Computed values

1. Ta3RuC3 in P4/mmm, no. 123, Ni_i: r2SCAN binding energy E_b of one inserted Ni atom -3.42 eV, change in cell volume induced by one extra nickel atom 11.4 Å^3, change in total magnetization of the cell upon insertion of one Ni atom 0.00 μB